Computed values

| Compound | Space group | Theory | Conventional cell volume [Å³] | Number of formula units Z | Volume per atom [Å³] |
|---|---|---|---|---|---|
| Ti3Nb2Al | P-3m1, no. 164 | r2SCAN meta-GGA | 102.5 | 1 | 17.09 |